First-principles data

Crystal & Symmetry & System & Theory & Remark & Result \\
\hline
CaMgZn2Al & I-4m2 & (100) surface, 8.4 Å film & SevenNet-l3i5 (machine-learned potential) & - & surface energy σ 0.67 J/m² \\
Zr5Ge3/GaP(100) & - & - & r2SCAN with HSE06 band edges & this method failed its lab check & ΦBn 1.13 eV; ΦBp 1.11 eV \\
Ba5Cd2Sb4O2 & No. 12 & - & r2SCAN+rVV10 & - & effective hole mass parallel to b 0.13 m₀; hole effective mass at 12 degrees from the direction perpendicular to the ab plane 0.72 m₀; hole effective mass mh* at 12° from [100] 3.2 m₀ \\
InGa2Sb3 & No. 9 & - & HSE06 with spin–orbit coupling & - & intrinsic carrier conc. (T = 300 K) 3.5e+14 cm⁻³; intrinsic carrier conc. (T = 600 K) 6e+16 cm⁻³; intrinsic carrier conc. (T = 900 K) 5.8e+17 cm⁻³ \\